Computed values

## InGaZnO4 (indium gallium zinc oxide) in #10, Hf_In–Vac_Ga complex, an ordered alloy
PBE0 results
remark: Hf_In–v_Ga(+2) can rearrange into a lower defect; the host may rearrange around Hf_In–v_Ga(+2); the host may rearrange around Hf_In–v_Ga(+1); Hf_In–v_Ga can rearrange into a lower defect
ε(2+/+) − Ev: 1.00 eV

## rubidium yttrium oxide (RbYO2) in #166, H_i defect
DD-RSH-CAM results
ε(+/-) − Ev: 4.91 eV
Ec − ε(+/-): 1.90 eV